Calculated properties

With DFT-HSE06, we obtain for orthorhombic cesium nickel uranium selenide (CsNiUSe3) (space group Cmcm, orthorhombic) a calculated band-gap energy of 1.64 eV.

With DFT-r2SCAN, we obtain for monoclinic Ag2AlCu2Ga2InSe4Te4 (space group C2, monoclinic) an a of 8.560 angstrom, a unit cell dimension b of 11.83 angstrom, a unit-cell parameter c of 8.470 angstrom, a crystal density of 5.616 g/cm^3, an average distance from each atom to its closest neighbor of 2.519 angstrom and a conventional unit cell angle β of 90.66 °.

Calculations on trigonal cesium mercury tantalum chloride (CsHgTaCl6) (space group P312, trigonal) with r2SCAN+rVV10 yield a mean atomic volume of 36.1 A^3/atom.

Calculations on rhombohedral intermetallic Ba6PtCu (space group R-3, rhombohedral) with DFT-r2SCAN yield a minimum barium–platinum bond distance d_min of 3.15 angstrom and a minimum barium–copper bond distance d_min of 3.28 angstrom.